{"formula": "ScYO4", "sg": "Cm", "xc": "PBEsol", "conventional cell volume (12 atoms) [Å³]": 138.3, "volume per atom [Å³]": 11.53}
{"formula": "As5 B1 Ga4", "sg": "I-4m2", "xc": "GFN1-xTB (tight binding)", "conventional cell volume [Å³]": 432.1, "number of formula units Z": 2, "volume per atom [Å³]": 21.61}
{"formula": "Cd1 O8 W2 Zn1", "sg": "P2", "xc": "PBEsol", "volume of the conventional unit cell [Å³]": 140.9, "number of formula units Z": 1}
{"formula": "zinc-blende tantalum carbide", "xc": "PET-OMat-S (machine-learned potential)", "unit-cell volume [Å³]": 113.1, "number of atoms in the cell": 8, "volume per atom [Å³]": 14.13}
{"formula": "WC-type niobium nitride", "sg": "P-6m2", "xc": "PBEsol", "cell volume V (2 atoms) [Å³]": 21.28}
{"formula": "TiGeO4", "sg": "I-4m2", "xc": "rev-vdW-DF2", "unit cell volume (12 atoms) [Å³]": 136.2}
{"formula": "Al3 Ni1 Rh2", "sg": "P4/mmm", "xc": "PBEsol", "unit-cell volume (6 atoms) [Å³]": 76.16, "volume per atom [Å³]": 12.69}
{"formula": "Ag1 Ga3 P2 Se2", "sg": "P-4m2", "xc": "PBEsol", "cell volume (Z = 1) [Å³]": 177.0}
{"formula": "Ta1 Zn7", "sg": "Fm-3m", "xc": "PET-OMAD-S (machine-learned potential)", "volume of the conventional unit cell [Å³]": 464.4, "number of atoms in the cell": 32}
{"formula": "Co1 Ga4 Pt1 Sc2", "sg": "Amm2", "xc": "r2SCAN", "unit cell volume [Å³]": 258.6, "number of atoms in the cell": 16}
{"formula": "rutile vanadium dioxide", "xc": "PBEsol", "volume of the conventional unit cell [Å³]": 57.84, "number of atoms in the cell": 6}
{"formula": "Ce2 Cs2 S6 Sc1", "sg": "C2/m", "xc": "r²SCAN+rVV10", "conventional cell volume (22 atoms) [Å³]": 682.2, "volume per atom [Å³]": 31.01}
{"formula": "Ga1 In2 N2 Sb1", "sg": "P3m1", "xc": "PBEsol", "unit cell volume [Å³]": 220.2, "number of atoms in the cell": 12}
{"formula": "scandium(III) sulfide (Sc2S3)", "sg": "P-3m1", "xc": "HSE06+D3", "volume of the unit cell (5 atoms) [Å³]": 109.2}
{"formula": "Co1 Mg1 O2", "sg": "C2/c", "xc": "r²SCAN+U", "unit cell volume (Z = 8) [Å³]": 303.4, "volume per atom [Å³]": 9.480}
{"formula": "scandium diiodide (ScI2)", "sg": "Fm-3m", "xc": "PBEsol", "cell volume V [Å³]": 377.4, "number of formula units Z": 4, "volume per atom [Å³]": 31.45}
{"formula": "MgGa2SiO6", "sg": "P21/c", "xc": "r2SCAN", "unit cell volume [Å³]": 410.4, "number of atoms in the cell": 40, "volume per atom [Å³]": 10.26}
{"formula": "C4H3KN2O4", "sg": "C2/c", "xc": "r²SCAN+rVV10", "conventional cell volume (112 atoms) [Å³]": 1242}
{"formula": "Ca6 Hf1 Se8", "sg": "Fm-3m", "xc": "HSE06", "cell volume V [Å³]": 1640, "number of formula units Z": 4}
{"formula": "NbMoO4", "sg": "Cmmm", "xc": "r²SCAN+U+rVV10", "unit cell volume [Å³]": 142.7, "number of formula units Z": 2, "volume per atom [Å³]": 11.89}
{"formula": "Co1 Ir4 Ni1", "sg": "P4/mmm", "xc": "r²SCAN+rVV10", "cell volume (Z = 1) [Å³]": 77.98, "volume per atom [Å³]": 13.00}
{"formula": "ZrNF", "sg": "R-3m", "xc": "r²SCAN+rVV10", "volume of the conventional unit cell (hexagonal axes) [Å³]": 233.6, "number of formula units Z": 6}
{"formula": "Au1 Li1 Sn1 Zn1", "sg": "F-43m", "xc": "PET-OMAD-S (machine-learned potential)", "volume of the unit cell (Z = 4) [Å³]": 273.2}
{"formula": "As7 Ga6 In1", "sg": "R3m", "xc": "HSE06", "unit cell volume (hexagonal axes, Z = 3) [Å³]": 990.2, "volume per atom [Å³]": 23.58}
{"formula": "F6 K1 Re1", "sg": "R-3m", "xc": "r2SCAN", "volume of the conventional unit cell (hexagonal axes, 24 atoms) [Å³]": 360.3, "volume per atom [Å³]": 15.01}
{"formula": "Cr1 Mn2 Ta2 Ti1", "sg": "C2/m", "xc": "PBEsol", "unit cell volume (Z = 2) [Å³]": 165.4}
{"formula": "Cd2 Pb2 S1 Se3", "sg": "R3m", "xc": "PBEsol", "cell volume (hexagonal axes) [Å³]": 754.0, "number of atoms in the cell": 24}
{"formula": "Ca2 Rh3 Zn1", "sg": "R-3m", "xc": "HSE06", "unit cell volume (hexagonal axes, Z = 3) [Å³]": 319.0}
{"formula": "NbW3SSe7", "sg": "P3m1", "xc": "rev-vdW-DF2", "unit cell volume [Å³]": 247.1, "number of formula units Z": 1}
{"formula": "molybdenum diphosphide (MoP2)", "sg": "C2/m", "xc": "HSE06", "volume of the unit cell (12 atoms) [Å³]": 171.3}
{"formula": "Rb8PbSn3Te12", "sg": "C2", "xc": "HSE06+D3", "unit cell volume [Å³]": 1736, "number of formula units Z": 2}
{"formula": "ordered ZnSe0.8S0.2", "sg": "R3m", "xc": "r²SCAN+rVV10", "conventional cell volume (hexagonal axes) [Å³]": 655.5, "number of atoms in the cell": 30}